Formula; Symmetry; Theory; Remark; Total spin moment [μB per formula unit]
CePdP; P63/mmc; r2SCAN; -; 1.01
NbRh; P4/mmm; r2SCAN+rVV10; -; 0.00
AlIrMn₂; Cmcm; r2SCAN; -; 0.00
PtIr2O6; P42/mnm; r2SCAN; -; 1.38
Po₂Sb₂Se; R-3m; rev-vdW-DF2; -; 0.00
CuTaS2; P63mc; r2SCAN; -; 0.00
BiCu4O4; I4/mmm; r2SCAN+rVV10; -; 0.00
BaHfO₈P₂; C2/m; r2SCAN; -; 0.00
Mg2TaN3; C2/m; r2SCAN; -; 0.00
PdCoCu4; Pmmm; WC; another spin order may be lower; 1.60
CrGa15Bi8P8; C2; r2SCAN+rVV10; the magnetic order is undecided; 3.01
NaB5C; P4/mmm; r2SCAN; -; 0.00
O₃₂Se₇SiTe₈; P1; r2SCANh; -; 0.00
CuGe₂RhSr; I-4m2; r2SCAN+rVV10; -; 0.00
Co₅MgTi₄; R-3m; r2SCAN; -; 3.02
BaP₂Si; I-42d; r2SCAN+rVV10; -; 0.00
Rb3Ce3InSe8; R-3m; r2SCAN+rVV10; -; 2.00
O₄SV; Cmcm; r2SCAN; -; 0.00
MnFe2Ni; R-3m; HISS; another spin order may be lower; 9.98
CrNi₆O₈; R-3m; r2SCAN; another spin order may be lower; 2.00
cubic lanthanum chromium oxide; -; optB86b-vdW; not the ground state; 3.00
MnNiPd₂; Pmm2; PBEsol; another spin order may be lower; 4.42
double perovskite Ba₂LiO₆Re; -; r2SCAN; -; 0.00
Tl2HgHfSe4; C2/c; r2SCAN; -; 0.00